{"formula": "tetragonal NiTi4Hf", "sg": "P4/mmm, tetragonal", "xc": "r2SCAN meta-GGA", "net moment [μB per atom]": 0.0}